Pm-3m Ni3Si(111) on R-3m YOF(0001); r2SCAN+rVV10; minimum atom–atom distance between film and substrate 2.27 Å; interfacial dipole energy 0.92 eV
fcc Au(100)/cubic Ag2O(100) interface; r2SCAN+rVV10; minimum atom–atom distance between film and substrate 2.17 Å